{"formula": "Zr5Ti7O24", "sg": "Pc", "case": "interstitial H", "xc": "DFT-HSE06", "(+1/0) level relative to the valence band maximum [eV]": 4.03, "(+1/0) level's depth below the conduction band minimum [eV]": 0.81}
{"formula": "AgGaHg₂S₄", "sg": "I4̄2m, #121", "case": "Hg-on-Ag antisite", "xc": "DFT-HSE06", "(+1/0) level relative to the valence band maximum [eV]": 1.19, "(+1/0) level's depth below the conduction band minimum [eV]": 0.00}
{"formula": "Ba₂O₆SeSr", "sg": "Fm3̄m, #225", "case": "O vacancy", "xc": "DFT-HSE06", "remark": "further charges may be stable", "(+2/+1) level relative to the valence band maximum [eV]": 2.35, "(+2/+1) level's depth below the conduction band minimum [eV]": 2.21, "(+1/0) level relative to the valence band maximum [eV]": 2.36, "(+1/0) level's depth below the conduction band minimum [eV]": 2.20}
{"formula": "Ag₃BiS₃", "sg": "P2₁/c, #14", "case": "Bi vacancy", "xc": "DFT-HSE06", "(-1/-3) level relative to the valence band maximum [eV]": 1.44, "(-1/-3) level's depth below the conduction band minimum [eV]": 0.44}
{"formula": "Na₂O₅Te₂", "sg": "C2/c, #15", "case": "substitutional Mg on the Na site, 8f site at (0.05, 0.02, 0.41)", "xc": "r2SCAN with HSE06 band edges", "(+1/0) level relative to the valence band maximum [eV]": 2.91, "(+1/0) level's depth below the conduction band minimum [eV]": 1.18, "(0/-1) level relative to the valence band maximum [eV]": 3.09, "(0/-1) level's depth below the conduction band minimum [eV]": 1.00}
{"formula": "O₅S₂Sm₂Ti₂", "sg": "I4/mmm, #139", "case": "O-on-S antisite", "xc": "DD-RSH-CAM", "remark": "4f levels left out", "(+1/0) level relative to the valence band maximum [eV]": 0.25, "(+1/0) level's depth below the conduction band minimum [eV]": 2.44}
{"formula": "SeTeZn₂", "sg": "I4̄2d, #122", "case": "Se-on-Zn antisite", "xc": "r2SCAN+rVV10 with HSE06 band edges", "(+2/+1) level relative to the valence band maximum [eV]": 0.10, "(+2/+1) level's depth below the conduction band minimum [eV]": 2.18, "(+1/0) level relative to the valence band maximum [eV]": 0.29, "(+1/0) level's depth below the conduction band minimum [eV]": 1.99, "(0/-1) level relative to the valence band maximum [eV]": 1.48, "(0/-1) level's depth below the conduction band minimum [eV]": 0.81}
{"formula": "O₆ScY₃", "sg": "R3̄, #148", "case": "O vacancy, 18f site at (0.03, 0.21, 0.4)", "xc": "DD-RSH-CAM", "remark": "further charges may be stable", "(+2/+1) level relative to the valence band maximum [eV]": 4.15, "(+2/+1) level's depth below the conduction band minimum [eV]": 3.39, "(+1/0) level relative to the valence band maximum [eV]": 5.24, "(+1/0) level's depth below the conduction band minimum [eV]": 2.30, "(0/-1) level relative to the valence band maximum [eV]": 6.87, "(0/-1) level's depth below the conduction band minimum [eV]": 0.67}
{"formula": "cubic SeZn", "case": "Zn-on-Se antisite", "xc": "r2SCAN with HSE06 band edges", "(+2/+1) level relative to the valence band maximum [eV]": 1.23, "(+2/+1) level's depth below the conduction band minimum [eV]": 1.18, "(+1/0) level relative to the valence band maximum [eV]": 1.53, "(+1/0) level's depth below the conduction band minimum [eV]": 0.89, "(0/-1) level relative to the valence band maximum [eV]": 2.13, "(0/-1) level's depth below the conduction band minimum [eV]": 0.29}
{"formula": "4H-CSi", "case": "complex formed by substitutional Be on the Si site and substitutional B on the C site", "xc": "DFT-r2SCAN", "remark": "B_C–Be_Si can rearrange into a lower defect", "(-1/-2) level relative to the valence band maximum [eV]": 1.61, "(-2/-3) level relative to the valence band maximum [eV]": 2.65}
{"formula": "GaInO₄Zn", "sg": "R3m, #160", "case": "substitutional Ge on the Zn site", "xc": "r2SCAN with HSE06 band edges", "remark": "further charges may be stable", "(+2/+1) level relative to the valence band maximum [eV]": 2.90, "(+2/+1) level's depth below the conduction band minimum [eV]": 0.11, "(+1/0) level's depth below the conduction band minimum [eV]": 0.03}
{"formula": "FHfKS₂", "sg": "P2₁/m, #11", "case": "F vacancy", "xc": "r2SCAN with HSE06 band edges", "remark": "further charges may be stable", "(+1/0) level relative to the valence band maximum [eV]": 2.67, "(+1/0) level's depth below the conduction band minimum [eV]": 0.08}
{"formula": "Ga₇N₈Sc", "sg": "Cm, #8", "case": "substitutional Eu on the Sc site", "xc": "DFT-HSE06", "(+1/0) level relative to the valence band maximum [eV]": 0.01, "(+1/0) level's depth below the conduction band minimum [eV]": 3.38}
{"formula": "CHo₂N₆Si₄", "sg": "P2₁/c, #14", "case": "substitutional vanadium on the Ho site, crystallographic site 4e, x/a = 0.16, y/b = 0.09, z/c = 0.42", "xc": "DFT-HSE06", "remark": "4f levels left out", "(+2/+1) level relative to the valence band maximum [eV]": 0.10, "(+2/+1) level's depth below the conduction band minimum [eV]": 4.32, "(+1/0) level relative to the valence band maximum [eV]": 0.79, "(+1/0) level's depth below the conduction band minimum [eV]": 3.64, "(0/-1) level relative to the valence band maximum [eV]": 2.19, "(0/-1) level's depth below the conduction band minimum [eV]": 2.24}
{"formula": "hexagonal GaInO₃", "case": "Ga vacancy", "xc": "DFT-HSE06", "remark": "further charges may be stable", "(-2/-3) level relative to the valence band maximum [eV]": 1.99, "(-2/-3) level's depth below the conduction band minimum [eV]": 1.29}
{"formula": "Ba₅O₉Pt₂", "sg": "P321, #150", "case": "Pt vacancy, Wyckoff 2d, x = 1/3, y = 2/3, z = 0.9", "xc": "DFT-HSE06", "(+1/-1) level relative to the valence band maximum [eV]": 0.78, "(+1/-1) level's depth below the conduction band minimum [eV]": 2.90, "(-1/-3) level relative to the valence band maximum [eV]": 0.96, "(-1/-3) level's depth below the conduction band minimum [eV]": 2.72, "(-3/-4) level relative to the valence band maximum [eV]": 1.48, "(-3/-4) level's depth below the conduction band minimum [eV]": 2.20}
{"formula": "C", "sg": "Fd-3m", "case": "Be on C's site next to S on C's site", "xc": "DFT-HSE06", "(0/-1) level relative to the valence band maximum [eV]": 5.02, "(0/-1) level's depth below the conduction band minimum [eV]": 0.28}
{"formula": "AlGaN₂", "sg": "P3m1, #156", "case": "N vacancy, 1b position, fractional coordinates 1/3, 2/3, 0.87", "xc": "DFT-HSE06", "remark": "further charges may be stable", "(+3/+1) level relative to the valence band maximum [eV]": 0.46, "(+3/+1) level's depth below the conduction band minimum [eV]": 3.75, "(+1/0) level relative to the valence band maximum [eV]": 3.62, "(+1/0) level's depth below the conduction band minimum [eV]": 0.59, "(0/-1) level relative to the valence band maximum [eV]": 3.81, "(0/-1) level's depth below the conduction band minimum [eV]": 0.40}
{"formula": "cubic BN", "case": "complex formed by the N vacancy and substitutional Mg on the B site", "xc": "DFT-r2SCAN", "(+2/+1) level relative to the valence band maximum [eV]": 0.02, "(+1/0) level relative to the valence band maximum [eV]": 0.55, "(0/-1) level relative to the valence band maximum [eV]": 3.95, "(-1/-2) level relative to the valence band maximum [eV]": 5.09}
{"formula": "GaIn₇O₁₂", "sg": "C2/c, #15", "case": "O vacancy, 8f site at (0.13, 0.37, 0.04)", "xc": "r2SCAN with HSE06 band edges", "remark": "further charges may be stable", "(+2/+1) level relative to the valence band maximum [eV]": 2.56, "(+2/+1) level's depth below the conduction band minimum [eV]": 0.10}
{"formula": "CsSe₃TmZn", "sg": "Cmcm, #63", "case": "H interstitial", "xc": "DFT-HSE06", "remark": "4f levels left out", "(+1/-1) level relative to the valence band maximum [eV]": 1.79, "(+1/-1) level's depth below the conduction band minimum [eV]": 1.28}
{"formula": "BeZnSi2P4", "sg": "I-4", "case": "Al on Zn's site", "xc": "r2SCAN with HSE06 band edges", "(+1/0) level relative to the valence band maximum [eV]": 1.92, "(+1/0) level's depth below the conduction band minimum [eV]": 0.05}
{"formula": "LiTlHPO3", "sg": "C2", "case": "H vacancy", "xc": "r2SCAN+rVV10 with HSE06 band edges", "(+1/-1) level relative to the valence band maximum [eV]": 3.01, "(+1/-1) level's depth below the conduction band minimum [eV]": 2.13, "(-1/-2) level relative to the valence band maximum [eV]": 4.81, "(-1/-2) level's depth below the conduction band minimum [eV]": 0.33, "(-2/-3) level relative to the valence band maximum [eV]": 4.93, "(-2/-3) level's depth below the conduction band minimum [eV]": 0.21}
{"formula": "beta-O₃Te", "case": "substitutional As on the Te site", "xc": "DFT-HSE06", "(0/-1) level relative to the valence band maximum [eV]": 1.05, "(0/-1) level's depth below the conduction band minimum [eV]": 1.88}